Simulation summary

1. Sn3As4 [P-43m], holes: r²SCAN + spin-orbit coupling (remark: The undoped crystal's own electrons and holes change the coefficient by 10 μV/K or more up to 10¹⁹ per cm³ at 900 K, and the second set's often at heavier doping and lower temperature too. Those values hang on the gap, and on giving electrons and holes the same relaxation time. r2SCAN usually makes a gap too narrow. HSE06 gives these bands a gap of 1.09 eV) absolute Seebeck coefficient S(T = 900 K) at doping level N = 1e+18 cm⁻³ 138 uV/K, absolute Seebeck coefficient S(T = 900 K) at doping level N = 1e+19 cm⁻³ 532 uV/K, absolute Seebeck coefficient S(T = 900 K) at doping level N = 1e+20 cm⁻³ 357 uV/K, absolute Seebeck coefficient S(T = 900 K) at doping level N = 1e+21 cm⁻³ 167 uV/K
2. InGeTaO₆ [P-31c], mobile holes (h⁺): r²SCAN + spin-orbit coupling absolute Seebeck coefficient S(T = 900 K) at doping level N = 1e+18 cm⁻³ 881 uV/K, absolute Seebeck coefficient S(T = 900 K) at doping level N = 1e+19 cm⁻³ 683 uV/K, absolute Seebeck coefficient S(T = 900 K) at doping level N = 1e+20 cm⁻³ 484 uV/K, absolute Seebeck coefficient S(T = 900 K) at doping level N = 1e+21 cm⁻³ 286 uV/K
3. Bi₄O₇ [P-1], n-type carriers: HSE06 + spin-orbit coupling absolute Seebeck coefficient S(T = 900 K) at doping level N = 1e+18 cm⁻³ -659 uV/K, absolute Seebeck coefficient S(T = 900 K) at doping level N = 1e+19 cm⁻³ -461 uV/K, absolute Seebeck coefficient S(T = 900 K) at doping level N = 1e+20 cm⁻³ -265 uV/K, absolute Seebeck coefficient S(T = 900 K) at doping level N = 1e+21 cm⁻³ -86 uV/K
4. ordered Mg₀.₂₅Zn₀.₇₅O [Cm], n-type carriers: r²SCAN + spin-orbit coupling absolute Seebeck coefficient S(T = 900 K) at doping level N = 1e+18 cm⁻³ -462 uV/K, absolute Seebeck coefficient S(T = 900 K) at doping level N = 1e+19 cm⁻³ -269 uV/K, absolute Seebeck coefficient S(T = 900 K) at doping level N = 1e+20 cm⁻³ -106 uV/K
5. Tl₃ScF₆ [Fm-3m], n-type carriers: HSE06 + spin-orbit coupling absolute Seebeck coefficient S(T = 900 K) at doping level N = 1e+18 cm⁻³ -723 uV/K, absolute Seebeck coefficient S(T = 900 K) at doping level N = 1e+19 cm⁻³ -524 uV/K, absolute Seebeck coefficient S(T = 900 K) at doping level N = 1e+20 cm⁻³ -327 uV/K, absolute Seebeck coefficient S(T = 900 K) at doping level N = 1e+21 cm⁻³ -133 uV/K
6. AgCuIn₂S₄ [I-42m], n-type carriers: HSE06 + spin-orbit coupling absolute Seebeck coefficient S(T = 900 K) at doping level N = 1e+18 cm⁻³ -402 uV/K, absolute Seebeck coefficient S(T = 900 K) at doping level N = 1e+19 cm⁻³ -215 uV/K, absolute Seebeck coefficient S(T = 900 K) at doping level N = 1e+20 cm⁻³ -80 uV/K
7. chalcopyrite AgAlS2 [I-42d], electrons: HSE06 + spin-orbit coupling absolute Seebeck coefficient S(T = 900 K) at doping level N = 1e+18 cm⁻³ -456 uV/K, absolute Seebeck coefficient S(T = 900 K) at doping level N = 1e+19 cm⁻³ -262 uV/K, absolute Seebeck coefficient S(T = 900 K) at doping level N = 1e+20 cm⁻³ -101 uV/K
8. Zn₃BeO₄ [Pmn2₁], mobile holes (h⁺): r²SCAN + spin-orbit coupling absolute Seebeck coefficient S(T = 900 K) at doping level N = 1e+18 cm⁻³ 802 uV/K, absolute Seebeck coefficient S(T = 900 K) at doping level N = 1e+19 cm⁻³ 604 uV/K, absolute Seebeck coefficient S(T = 900 K) at doping level N = 1e+20 cm⁻³ 408 uV/K, absolute Seebeck coefficient S(T = 900 K) at doping level N = 1e+21 cm⁻³ 223 uV/K